Simulation summary

TlGa2NpBr6 [P21/c] by r2SCAN+U -> nearest neighbours (Ga–Br) 2.85 Å, nearest neighbours (Np–Br) 2.91 Å, nearest neighbours (Tl–Br) 3.26 Å